CsPbCrF6 (space group Imma)
functional: r²SCAN+U
density-of-states mass of conduction electrons: 11 m0
effective density of states at the conduction band edge at 300 K: 8.8e+20 per cm³
ΔE to next CB (same spin): 0.64 eV
hole effective mass mp*: 5.8 m0
DOS effective mass m*_DOS (holes): 4.0 m0
effective valence band density of states (300 K): 2e+20 per cm³

ordered Ba0.6Sr0.4Cl2 (space group R-3m, #166)
functional: r²SCAN+rVV10
density-of-states mass of conduction electrons: 2.3 m0
effective density of states at the conduction band edge at 300 K: 8.9e+19 per cm³
energy difference between the first and second conduction bands: 0.15 eV
hole effective mass mp*: 4.0 m0
DOS effective mass m*_DOS (holes): 6.2 m0
effective valence band density of states (300 K): 3.9e+20 per cm³